Compound; Functional; Remark; Result
non-crystalline Nb0.55Hf0.45O2.27; r2SCAN+rVV10; "a learned potential made the glass; this method failed its lab check; its conductivities tend to be low"; Allen-Feldman thermal conductivity (600 K) 0.859 W/(m K)
non-crystalline Se0.54S0.31Ge0.08P0.07; r2SCAN+rVV10; "a learned potential made the glass; this method failed its lab check; its conductivities tend to be low"; Allen-Feldman thermal conductivity (600 K) 0.128 W/(m K)
amorphous In95Ge5 oxide; r2SCAN+rVV10; "a learned potential made the glass; this method failed its lab check; its conductivities tend to be low"; "Allen-Feldman thermal conductivity (100 K) 0.449 W/(m K); Allen-Feldman thermal conductivity (150 K) 0.587 W/(m K); Allen-Feldman thermal conductivity (200 K) 0.683 W/(m K); Allen-Feldman thermal conductivity (250 K) 0.748 W/(m K); Allen-Feldman thermal conductivity (400 K) 0.846 W/(m K); Allen-Feldman thermal conductivity (500 K) 0.874 W/(m K)"
non-crystalline Si0.34Ti0.07Te0.59Ox; r2SCAN+rVV10; "a learned potential made the glass; this method failed its lab check; its conductivities tend to be low"; Allen-Feldman thermal conductivity (600 K) 0.655 W/(m K)
non-crystalline Ta0.64Si0.36O2.32; r2SCAN+rVV10; "a learned potential made the glass; this method failed its lab check; its conductivities tend to be low"; Allen-Feldman thermal conductivity (600 K) 0.722 W/(m K)
non-crystalline Si3C2 (mass density 2.468 g cm⁻³); r2SCAN+rVV10; "a learned potential made the glass; this method failed its lab check; its conductivities tend to be low"; Allen-Feldman thermal conductivity (600 K) 1.05 W/(m K)
non-crystalline B0.7Si0.3O1.65; r2SCAN+rVV10; "a learned potential made the glass; this method failed its lab check; its conductivities tend to be low"; Allen-Feldman thermal conductivity (600 K) 0.850 W/(m K)
non-crystalline Hf0.5Si0.23Lu0.14Al0.13O1.86; r2SCAN+rVV10; "a learned potential made the glass; this method failed its lab check; its conductivities tend to be low"; Allen-Feldman thermal conductivity (600 K) 0.818 W/(m K)
non-crystalline aluminum magnesium oxynitride (Al0.94Mg0.06O0.588N0.588); r2SCAN+rVV10; "a learned potential made the glass; this method failed its lab check; its conductivities tend to be low"; "Allen-Feldman thermal conductivity (100 K) 0.565 W/(m K); Allen-Feldman thermal conductivity (150 K) 0.912 W/(m K); Allen-Feldman thermal conductivity (200 K) 1.17 W/(m K); Allen-Feldman thermal conductivity (250 K) 1.37 W/(m K); Allen-Feldman thermal conductivity (400 K) 1.69 W/(m K); Allen-Feldman thermal conductivity (500 K) 1.79 W/(m K)"
non-crystalline hafnium yttrium aluminum oxynitride (Hf0.54Y0.38Al0.08O1.309N0.307); r2SCAN+rVV10; "a learned potential made the glass; this method failed its lab check; its conductivities tend to be low"; "Allen-Feldman thermal conductivity (100 K) 0.411 W/(m K); Allen-Feldman thermal conductivity (150 K) 0.558 W/(m K); Allen-Feldman thermal conductivity (200 K) 0.665 W/(m K); Allen-Feldman thermal conductivity (250 K) 0.742 W/(m K); Allen-Feldman thermal conductivity (400 K) 0.864 W/(m K); Allen-Feldman thermal conductivity (500 K) 0.901 W/(m K)"
non-crystalline silicon aluminum oxynitride (Si0.9Al0.1O1.418N0.355); r2SCAN+rVV10; "a learned potential made the glass; this method failed its lab check; its conductivities tend to be low"; "Allen-Feldman thermal conductivity (100 K) 0.446 W/(m K); Allen-Feldman thermal conductivity (150 K) 0.661 W/(m K); Allen-Feldman thermal conductivity (200 K) 0.817 W/(m K); Allen-Feldman thermal conductivity (250 K) 0.932 W/(m K); Allen-Feldman thermal conductivity (400 K) 1.14 W/(m K); Allen-Feldman thermal conductivity (500 K) 1.21 W/(m K)"
non-crystalline silicon-carbon-nitrogen-hydrogen (24 at.% Si, 48 at.% C, 11 at.% N and 17 at.% H, mass density 2.018 g cm⁻³); r2SCAN+rVV10; "a learned potential made the glass; this method failed its lab check; its conductivities tend to be low"; "Allen-Feldman thermal conductivity (100 K) 0.356 W/(m K); Allen-Feldman thermal conductivity (150 K) 0.544 W/(m K); Allen-Feldman thermal conductivity (200 K) 0.679 W/(m K); Allen-Feldman thermal conductivity (250 K) 0.774 W/(m K); Allen-Feldman thermal conductivity (400 K) 0.925 W/(m K); Allen-Feldman thermal conductivity (500 K) 0.973 W/(m K)"